| Formula | Symmetry | Theory | Result |
|---|---|---|---|
| titanium beryllium boride Ti2BeB3 | Imma, #74 | DFT (r2SCAN) | magnetic moment 0.00 μB per formula unit |
| calcium iron nitride CaFeN | P4_2/mmc, #131 | DFT (r2SCAN) | total magnetic moment 0.00 μB/formula unit |